Crystal; Space group; Method; Other spins edge below the valence band top [eV]; Other spins edge above the conduction band bottom [eV]
KMgVBr₆; No. 15; r2SCAN+U+rVV10; 0.46; 1.25
FrTiVF₆; No. 74; r2SCAN+U; 5.37; 0.72
Ba2VSe4; P21/m; r2SCAN+rVV10; 1.15; 0.77
népouite (nickel silicate hydroxide); No. 157; r2SCAN+U+rVV10; 0.93; 0.09